When BaTe [F-43m, #216] is calculated with r²SCAN+rVV10, the magnetic moment is 0.00 μB per formula unit.

When Lu2Cd [P6_3/mmc, #194] is calculated with r2SCAN, the magnetic moment is 0.00 μB per formula unit.

When Na4IrS4 [C2/m] is calculated with r2SCAN (remark: not the ground state), the magnetic moment is 3.00 μB per formula unit.

We ran r²SCAN+rVV10 on RbBiO3 [Pmmm, #47] and found that its magnetic moment is 0.00 μB per formula unit.

We ran r2SCAN on Hf3Co2Cu2Sb4 [P-4m2, #115] and found that its magnetic moment is 0.00 μB per formula unit.

We ran r2SCAN on Pt4Cd2Si [P4/mmm, #123] and found that its magnetic moment is 0.00 μB per formula unit.

When CaFeRuB2 [I-4m2] is calculated with r2SCAN, the magnetic moment is 1.96 μB per formula unit.

We ran HSE06 on KBa2Be2(BC4O12)(CO3)2 [I-42d, #122] and found that its magnetic moment is 0.00 μB per formula unit.

We ran r2SCAN on CdSeO4·H2O [P21/c] and found that its magnetic moment is 0.00 μB per formula unit.

We ran r2SCAN on LiNiSb2 [P-3m1] and found that its magnetic moment is 0.00 μB per formula unit.

We ran PBEsol on CaCuP2O7 [P2_1/c, #14] (remark: in its own antiferromagnetic order) and found that its magnetic moment is 0.00 μB per formula unit.

We ran r2SCAN on MgCdZn2Te4 [I-4, #82] and found that its magnetic moment is 0.00 μB per formula unit.